DFT results

With HSE06, we obtain for RbAgC2 (space group P4/mmm, no. 123) a volume of the conventional unit cell (4 atoms) of 110.3 Å³ and a volume per atom of 27.59 Å³. With r2SCAN, we obtain for LiCuRhF6 (space group C2/c) a volume of the conventional unit cell (36 atoms) of 388.4 Å³. With r²SCAN+U+rVV10, we obtain for KHgNiCl6 (space group C2, no. 5) a unit-cell volume of 485.8 Å³ and a number of atoms in the cell of 18. Calculations on bcc Fe (space group Im-3m) with EAM (force field) yield a unit-cell volume of 23.55 Å³ and a number of atoms in the cell of 2. Calculations on NaLi2BaH5 (space group P4/mmm, no. 123) with r2SCAN yield a unit cell volume (9 atoms) of 112.2 Å³. Calculations on PdGe (space group F-43m, no. 216) with PET-OMat-S (machine-learned potential) yield a volume of the unit cell (8 atoms) of 180.1 Å³. Calculations on ZrSi5C6 (space group P31m, no. 157) with PBEsol yield a unit cell volume (12 atoms) of 135.2 Å³ and a volume per atom of 11.27 Å³. With PBEsol+D3(BJ), we obtain for Na (space group P6_3/mmc, no. 194) a unit cell volume of 66.23 Å³ and a number of atoms in the cell of 2. With PBEsol, we obtain for Y2O2Te (space group I4/mmm, no. 139) a conventional cell volume of 186.1 Å³ and a number of formula units Z of 2. With SevenNet-0 (machine-learned potential), we obtain for InGeSbTe4 (space group I-4m2, no. 119) a unit cell volume of 448.1 Å³ and a number of atoms in the cell of 14. With r2SCAN, we obtain for YPt3Ga2 (space group P6/mmm, no. 191) a volume of the conventional unit cell (Z = 1) of 105.3 Å³ and a volume per atom of 17.55 Å³. With HSE06, we obtain for TaCrIr10 (space group C2/m, no. 12) a unit-cell volume (24 atoms) of 340.7 Å³ and a volume per atom of 14.20 Å³. Calculations on CaLa2Zn3 (space group P4/mmm) with PBEsol yield a cell volume of 148.3 Å³, a number of formula units Z of 1 and a volume per atom of 24.72 Å³. Calculations on cubic pyrochlore Pb2Ta2O7 with PBE yield a unit cell volume (Z = 8) of 1266 Å³ and a volume per atom of 14.39 Å³. With rigid-ion Morse (force field), we obtain for ZrGeSiO6 (space group P2, no. 3) a unit cell volume (9 atoms) of 170.7 Å³. With PBE, we obtain for InScO3 (space group R3c, no. 161) a conventional cell volume (hexagonal axes) of 376.0 Å³ and a number of atoms in the cell of 30. Calculations on HfTi2Si2 (space group P4/mbm) with r2SCAN yield a volume of the unit cell (Z = 2) of 160.3 Å³ and a volume per atom of 16.03 Å³. With HSE06, we obtain for Fe(OH)3 (space group R-3, no. 148) a cell volume (hexagonal axes, 84 atoms) of 651.0 Å³ and a volume per atom of 7.750 Å³. With r2SCAN, we obtain for cubic Na2MoO4 a unit cell volume (56 atoms) of 745.4 Å³. With r2SCAN, we obtain for zircon-type NdVO4 a unit cell volume of 349.0 Å³ and a number of atoms in the cell of 24. With r2SCAN, we obtain for W2Pt3 (space group I4/mmm) a volume of the conventional unit cell (10 atoms) of 153.1 Å³. Calculations on RbKGa2H4 (space group Amm2, no. 38) with r2SCAN yield a unit cell volume of 304.5 Å³ and a number of formula units Z of 2. With PET-OMat-S (machine-learned potential), we obtain for CuAl (space group P6_3/mmc, no. 194) a volume of the unit cell of 54.32 Å³, a number of formula units Z of 2 and a volume per atom of 13.58 Å³. With PBE+D3(BJ), we obtain for TaReSe4 (space group P-6m2, no. 187) a cell volume (6 atoms) of 121.5 Å³ and a volume per atom of 20.25 Å³.